Compound & Symmetry & System & Functional & Density of states N(E) averaged over approximately E_F ± 0.4 eV [states/eV per atom] \\
\hline
WHfMo₂S₈ (tungsten hafnium molybdenum sulfide) & P6̄m2 & on the lattice of WTiMo2S8 & rVV10 & 0.116 \\
Zr5TiN6 & P-3m1 & Sn substituting for Ti, 1 in 4 & DFT-r2SCAN & 0.351 \\